Compound	Space group	Case	Method	Remark	Result
KAgZnBr4	P21/m	-	r2SCAN+rVV10	-	hole mass (along b) 0.79 m_e; hole mass (along c) 27 m_e
CuOsCl6	C2/m	at 300 K	r2SCAN+rVV10	-	lattice thermal conductivity within one 100 nm grain (a) 2.0 W/(m K); lattice thermal conductivity within one 100 nm grain (b) 0.54 W/(m K); lattice thermal conductivity within one 100 nm grain (c) 4.7 W/(m K)
Sn2P2S6	P21/c	-	r2SCAN	-	electron Frohlich coupling 3.30; electron polaron binding 66 meV; hole Frohlich coupling 3.11; hole polaron binding 66 meV; mean longitudinal polar phonon 19 meV
Ba3In2WO9	P-3m1	-	r2SCAN shifted to the HSE06 gap	-	refractive index at long wavelengths 2.07; electronic permittivity 4.30; refractive index at 589 nm 2.13; birefringence at long wavelengths 0.005; birefringence at 589 nm 0.004; Abbe number 28
Ba2SrAu3	P-3m1	-	r2SCAN	-	colour CIELAB (L*) 71; colour CIELAB (a*) -7; colour CIELAB (b*) 35; colour CIELAB (C*) 36
Sc4ZrAl5	P4/mmm	-	r2SCAN	-	permittivity at 633 nm (ε1) -0.82; permittivity at 633 nm (ε2) 31
HgGa2Se2	R-3m	-	r2SCAN + SOC	-	undoped conductivity over relaxation time (900 K) 0.0018 ×10¹⁸ per Ω m s
Ti6CN2	P42/mnm	-	r2SCAN	-	formation energy -1.23 eV/atom
Ti6PdAu	Pm-3	-	r2SCAN	-	states at Fermi level with spin-orbit coupling 0.81 per eV per atom
CsK2YNb2O8	P-3	-	r2SCAN	-	net magnetic moment 0.00 μB/atom
a-Te76Ge18Sb6	-	-	r2SCAN with HSE06's shift	a learned potential made the glass; this method failed a lab check: Tauc gap, between like materials	theoretical Tauc gap 0.641 eV
Sc2CoP	P21/m	-	r2SCAN	-	unscreened plasma energy of free electrons 2.24 eV; least unscreened plasma energy over polarisations 1.25 eV; lowest plasmon 16.30 eV; plasmonic quality −ε1/ε2 at 633 nm 0.01; sunlight absorbed by an opaque piece 45 %; daylight through a 10 nm film 23 %